Task: estimate the r²SCAN+rVV10 result for C₂H₁₀Ga₂Ge₄N₂O₁₂ [#2].
Answer: distance to the next valence band 0.00 eV

Task: estimate the r²SCAN+rVV10 with HSE06 band edges result for Li replacing Ca in SrCaMgSbAs [#36] (in the growth that favours it most).
Answer: formation energy with Fermi level at valence band top (charge 0) 1.86 eV and formation energy with Fermi level at valence band top (charge -1) 1.91 eV

Q: What does r2SCAN give for the (112) face of Cu₂MgGeSe₄ [#82] (remark: may be polar)?
A: The surface energy is 0.52 J/m2.

Task: estimate the r²SCAN+rVV10 result for In₅P₃S₃ [#25].
Answer: highest phonon frequency 380 cm-1, highest longitudinal phonon frequency at gamma 380 cm-1, mean phonon frequency 200 cm-1, Debye temperature of the mean phonon frequency 383 K, widest phonon gap 38 cm-1 and zero point energy 37.2 meV/atom

Q: What does r²SCAN+rVV10 give for Au₂SiF₈ [#2]?
A: The lattice thermal conductivity in its best direction at 300 K by the Boltzmann equation in r2SCAN is 3.89 W/(m K).

Q: What does r²SCAN+U give for the (100) surface of Ba2ZnV2O8 [P21/c]?
A: The surface energy is 0.56 J/m2.

Task: estimate the PBEsol result for Nb₃Co [#225].
Answer: volume 15.5 Å³/atom

Q: What does r2SCAN give for lanthanum zirconium oxide [#12] (at 600 K)?
A: The frequency below which heat is carried (50%) is 47 cm-1 and the frequency below which heat is carried (90%) is 253 cm-1.

Q: What does r²SCAN+rVV10 give for gallium sesquitelluride [#122] (remark: with most of the surface rearranged)?
A: The mean surface energy of the equilibrium shape is 0.45 J/m², the share of the equilibrium shape on its main form of face is 52 %, the flatness of the equilibrium shape is 1, the elongation of the equilibrium shape is 1.09, the sphericity of the equilibrium shape is 0.92 and the formation energy of a 5 nm particle is -0.257 eV per atom.

Q: What does r²SCAN+U give for Ca₂CoF₆ [#14] (at 300 K)?
A: The frequency below which heat is carried (50%) is 53 cm-1 and the frequency below which heat is carried (90%) is 239 cm-1.

Q: What does r2SCAN give for Ti₂FeRh [#123]?
A: The field gradient Vzz (Rh) is -1.23 ×10²¹ V/m² and the field gradient's asymmetry (Rh) is 0.00.

Q: What does r²SCAN+rVV10 give for C₃H₃CuN₂ [#14]?
A: The electrons per atom (filled shells, H 1s) is 0.6 and the band centre from the valence band top (filled shells, H 1s) is -6.68 eV.

Task: estimate the HSE06 result for MnIn₂OsO₈ [#65].
Answer: theoretical band gap 1.12 eV

Task: estimate the HSE06 result for LaAgBr4 [C2/m].
Answer: theoretical band gap 3.44 eV

Q: What does PET-OMat-S (machine-learned potential) give for AgAl3P2Se2 [P-4m2]?
A: The lowest optical phonon at the zone centre (negative if imaginary) is 43.69 cm⁻¹.

Task: estimate the r2SCAN result for Cs3NaOs2O8 [P-3m1].
Answer: Curie Weiss temperature -26 K